formula, space group, method, result
Ag2GaBS4, I-4, r2SCAN, cell volume (16 atoms) 300.3 Å³
B3N4Sb, P-6m2, LDA, volume of the unit cell (8 atoms) 85.35 Å³
Rb, Im-3m, PET-MAD-S 1.6 (machine-learned potential), unit cell volume (2 atoms) 187.4 Å³; volume per atom 93.69 Å³
mercury(II) telluride (HgTe), P42/mnm, Stillinger-Weber (force field), volume of the unit cell (Z = 4) 290.7 Å³
C5Mn2V4, C2/m, r2SCAN, volume of the unit cell 211.9 Å³; number of formula units Z 2
Ge5N8Si, Pm, PET-OMat-S (machine-learned potential), conventional cell volume (14 atoms) 172.7 Å³
InLiMg2, Fm-3m, r2SCAN, conventional cell volume (Z = 4) 329.8 Å³; volume per atom 20.61 Å³
zinc fluorotitanate (ZnTiF6), Fm-3m, r2SCAN, volume of the unit cell (32 atoms) 466.6 Å³; volume per atom 14.58 Å³
S4ScY3, Pm-3m, PET-OMAD-S (machine-learned potential), volume of the unit cell (Z = 1) 157.0 Å³
N8Si5Sr2, Pmn21, HSE06+D3, unit cell volume 353.7 Å³; number of formula units Z 2
MnSb2Se5, P3, r2SCAN+rVV10, cell volume V (Z = 4) 857.3 Å³
ferroelectric LiNbO3, R3c, PET-OMat-S+D3(BJ) (machine-learned potential), "volume of the conventional unit cell (hexagonal axes, Z = 6) 321.6 Å³"